Simulation summary

[DFT-r2SCAN] Cr5Te4Se4 (C2/m): magnetic moment = 14.32 μB/formula unit
[SCAN] Ru2O3F (Amm2): magnetic moment = 0.35 μB/formula unit
[DFT-PBEsol] Ta6AlBi (P4/mmm): magnetic moment = 0.00 μB/formula unit
[DFT-r2SCAN] CrTi6S12 (C2/m): magnetic moment = 0.00 μB/formula unit
[DFT-r2SCAN] Ba3SiTe5 (I4/mcm): magnetic moment = 0.00 μB/formula unit
[r²SCAN+rVV10] Cs4CuCl5 (P-4m2): magnetic moment = 0.00 μB/formula unit
[DFT-r2SCAN] Ba5Au6 (Cmmm): magnetic moment = 0.00 μB/formula unit
[DFT-r2SCAN] SrRu2 (Fd-3m): magnetic moment = 2.26 μB/formula unit
[r²SCAN+U] Rb2K4Co2O5 (P42/mnm): magnetic moment = 0.00 μB/formula unit
[r²SCANh] Zn16GeSi15As16P16 (C2): magnetic moment = 0.00 μB/formula unit
[DFT-r2SCAN] NbMo3Fe8 (P3m1): magnetic moment = 21.0 μB/formula unit
[r²SCAN+rVV10] ScInTe3 (Cmc21): magnetic moment = 0.00 μB/formula unit
[DFT-r2SCAN] CuMnF5 (P-1): magnetic moment = 3.00 μB/formula unit
[DFT-PBE] Ca2FeNbO6 (P2_1/c): magnetic moment = 0.00 μB/formula unit
[r²SCAN+U+rVV10] FeSiO3 (Pbca): magnetic moment = 0.00 μB/formula unit
[DFT-r2SCAN] KTlLa4O4Te3 (C2/m): magnetic moment = 0.00 μB/formula unit
[DFT-r2SCAN] Fe3RhPd2 (Cmmm): magnetic moment = 10.76 μB/formula unit
[DFT-PBEsol] Fe6MnGe (P4/mmm) (remark: another spin order may be lower): magnetic moment = 12.28 μB/formula unit
[DFT-HSE06] MnFeCo20Pt2 (Amm2) (remark: another spin order may be lower): magnetic moment = 44.42 μB/formula unit
[r²SCAN+rVV10] Bi23MoAs8Se24 (Cm) (remark: the magnetic order is undecided): magnetic moment = 3.00 μB/formula unit
[DFT-r2SCAN] TiSiO4 (I-4): magnetic moment = 0.00 μB/formula unit
[r²SCAN+rVV10] K2PuAl2Sb4 (C2/m): magnetic moment = 0.00 μB/formula unit
[vdW-DF-C09] MnWB4 (Immm) (remark: another spin order may be lower): magnetic moment = 2.81 μB/formula unit
[DFT-PBEsol] HoRh (Pm-3m) (remark: 4f moments left out): magnetic moment = 0.00 μB/formula unit
[DFT-r2SCAN] Li3TaO4 (P2/c): magnetic moment = 0.00 μB/formula unit
[DFT-r2SCAN] Pd3Pt4 (Immm): magnetic moment = 2.7 μB/formula unit
[optB86b-vdW] CrIr2Sn (Fm-3m) (remark: another spin order may be lower): magnetic moment = 3.98 μB/formula unit
[DFT-PBEsol] CrMoN3F3 (Cm) (remark: another spin order may be lower): magnetic moment = 0.92 μB/formula unit
[RPBE] Mn2Fe2Co (C2/m) (remark: another spin order may be lower): magnetic moment = 8.55 μB/formula unit
[DFT-r2SCAN] NaLaFe2O6 (R32): magnetic moment = 7.63 μB/formula unit
[DFT-PBEsol] Mn3FePdNi3 (P4mm) (remark: another spin order may be lower): magnetic moment = 16.24 μB/formula unit
[r²SCANh] 3C-SiC (F-43m): magnetic moment = 0.00 μB/formula unit